Computed values

Q: What does r²SCAN give for Mg3Co7B2 (space group R-3m, No. 166)?
A: The Bader volume averaged over Mg sites is 5.7 Å³, the Bader volume averaged over Co sites is 15.4 Å³ and the Bader volume averaged over B sites is 8.9 Å³.

Task: estimate the r²SCAN result for PuRhBi (space group Pnma, No. 62).
Answer: 6d-projected electron count per Pu site in the occupied bands 2.3, 5f-projected electron count per Pu site in the occupied bands 5.4, mean energy of the filled plutonium 5f states measured from the Fermi level -1.10 eV, 4d-projected electron count per Rh site in the occupied bands 8.4, mean energy of the filled rhodium 4d states measured from the Fermi level -2.29 eV and 6s-projected electron count per Bi site in the occupied bands 1.5

Task: estimate the r²SCAN result for Cu3AlTe4 (space group P-43m, No. 215).
Answer: real dielectric function ε_1(633 nm) 1.7 and ε_2 at 633 nm 0.90

Task: estimate the r2SCAN+rVV10 result for C8H18N3S3V (space group P21, No. 4).
Answer: theoretical band-gap energy 2.1 eV

Q: What does r2SCAN with the coupling to phonons give for ScAsS (space group P3m1) (spin-orbit: if heavy)?
A: The electronic heat capacity coefficient calculated with r2SCAN, after any correction for spin-orbit interaction is 2.61 mJ/(mol K²).

Q: What does HSE06 give for C15H17N3O (space group P-1, No. 2)?
A: The theoretical band-gap energy is 3.6 eV.

Q: What does r²SCAN give for Ti2MnRh (space group P4/mmm)?
A: The rigidity modulus is 99.6 GPa, the tensile modulus is 257 GPa, the Poisson's ratio is 0.29, the ρ is 7.65 g/cm³, the bulk modulus is 206 GPa and the universal elastic anisotropy index is 0.42.

Q: What does r2SCAN+rVV10 with HSE06 band edges give for an AgInSe2(103)/MgGeAs2(100) heterostructure?
A: The valence-band edge of AgInSe2 above that of MgGeAs2 is -0.26 eV and the conduction-band edge of AgInSe2 above that of MgGeAs2 is -0.89 eV.